First-principles data

We ran r2SCAN meta-GGA on LaRh2Ga [P63/mmc, #194] and found that its ΔEf is -0.77 eV atom⁻¹.